Calculated properties

Calculations on tetragonal Fe2ErB2 [I4/mmm] with r²SCAN yield a modulus of rigidity of 101 GPa and an elastic modulus of 253 GPa.
With r²SCAN, we obtain for Al2S3 [Cc] (at 300 K) a lattice component of thermal conductivity (κ_l) of 12 W m⁻¹ K⁻¹, a lattice thermal conductivity κ_pure of isotopically pure material of 12 W m⁻¹ K⁻¹, a lattice thermal conductivity at a grain size of 100 nm of 6.6 W m⁻¹ K⁻¹, a thermal diffusivity of the lattice of 7.7 mm²/s, an isochoric heat capacity per unit volume of 1.59 MJ/(m³ K) and a heat-capacity-weighted mean anharmonic linewidth relative to frequency (%) of 0.70.
With r²SCAN, we obtain for monoclinic AuAc2P2O [C2/m] a ΔE(VB1–VB2) of 0.44 eV.
Calculations on the point defect V_{F} in orthorhombic HfBaF6 [Cmme] (16o site (0.19, 0.13, 0.75), at the chemical potential limit giving the defect its lowest formation energy) with r2SCAN with HSE06 band edges (remark: further charges may be stable) yield a formation energy with the Fermi level at midgap of -1.71 eV.
With r²SCAN, we obtain for rhombohedral ZrHfCN [R3m] a mean atomic volume of 12.3 A^3/atom.
Calculations on rhombohedral Zr6NS [R32] with r²SCAN yield an ε_2 at 0.5 eV excluding the intraband (Drude) term of 54, an ε_2 at 0.75 eV excluding the intraband (Drude) term of 43, an ε_2 at 1 eV excluding the intraband (Drude) term of 35, an ε_2 at 1.25 eV excluding the intraband (Drude) term of 28, an ε_2 at 1.5 eV excluding the intraband (Drude) term of 25 and an ε_2 at 2 eV excluding the intraband (Drude) term of 19.
Calculations on monoclinic BaSi2TeO8 [C2/m] with r²SCAN yield a ΔE(VB1–VB2) of 0.09 eV.
Calculations on orthorhombic ZnPtPdCa2(011) [Imm2] (Ca termination above Pd and, on the other side, Ca termination above Pt) with r²SCAN yield a mean surface energy γ of 1.02 J/m2 and an average tensile surface stress (τ_11 + τ_22)/2 of 1.1 N/m.